Simulation summary

Ca$_{2}$GaO$_{6}$Ru (P2$_{1}$/c), (001) facet, top layer Ca$_{2}$O$_{2}$, then 2 O, from the bulk band edges | hybrid DFT (HSE06) | valence band maximum below the vacuum level: 4.80 eV
silver selenate (Fddd), (001) facet, top layer 2 O, then Ag$_{2}$Se, from the bulk band edges | DFT (r2SCAN) | valence band maximum below the vacuum level: 6.65 eV
orthorhombic thallium(I) iodide, (001) facet, top layer half a plane of TlI, then TlI, from the bulk band edges | r²SCAN+rVV10 | valence band maximum below the vacuum level: 5.66 eV; vs observed: TlI (Cmcm): surface ionisation energy = 5.6 eV (p-type)
Lu3CuO6 (P-1), (1-10) surface, ending in O over O and O, from the bulk band edges | hybrid DFT (HSE06) | valence band maximum below the vacuum level: 7.04 eV
S$_{2}$Sb$_{2}$Te (R3m), freestanding sheet, 2 layers | HSE06+D3(BJ) (remark: doubtful) | valence band maximum below the vacuum level: 4.49 eV
B$_{2}$O$_{9}$S$_{2}$ (C2), (001) facet | r²SCAN+rVV10 | valence band maximum below the vacuum level: 9.92 eV
HfMoO$_{6}$V$_{2}$ (R3), (11$\bar{2}$0) facet, top layer O, then 2 O, from the bulk band edges | r²SCAN+U | valence band maximum below the vacuum level: 4.66 eV
Ag3PO4 (I-42m), (110) surface, ending in half a plane of Ag over O, from the bulk band edges | DFT (r2SCAN) | valence band maximum below the vacuum level: 6.40 eV
painite (Al$_{9}$BCaO$_{18}$Zr), (10$\bar{1}$0) facet, top layer 2 O, then O and 3 O, from the bulk band edges | DFT (r2SCAN) | valence band maximum below the vacuum level: 8.11 eV
AgAlSSe (Cc), (11$\bar{1}$) facet, top layer Ag, then S, from the bulk band edges | DFT (r2SCAN) | valence band maximum below the vacuum level: 5.95 eV
AgBa$_{2}$O$_{6}$Te (I4/m), (101) facet, top layer Ag, then O, from the bulk band edges | hybrid DFT (HSE06) | valence band maximum below the vacuum level: 4.93 eV
SrLa2RhO6 (P21/c), (010) surface, ending in O over O and LaO, from the bulk band edges | DFT (r2SCAN) | valence band maximum below the vacuum level: 4.18 eV
ReTaS₂Se₂, isolated sheet | MVS (remark: doubtful) | valence band maximum below the vacuum level: 6.15 eV
O$_{5}$SrV$_{2}$ (Pmmn), (101) facet | r²SCAN+U | valence band maximum below the vacuum level: 4.36 eV
BN (Fmm2), (010) surface, ending in BN over BN, from the bulk band edges | hybrid DFT (HSE06) | valence band maximum below the vacuum level: 6.37 eV
Nb$_{3}$O$_{6}$Ti (R$\bar{3}$), (21$\bar{3}$4) facet, top layer TiO2 (out of Nb3O6Ti), then NbO2 (out of Nb3O6Ti), TiNb2O4 (out of Nb3O6Ti), Nb3O4 (out of Nb3O6Ti) and Nb3O6Ti, from the bulk band edges | hybrid DFT (HSE06) | valence band maximum below the vacuum level: 4.39 eV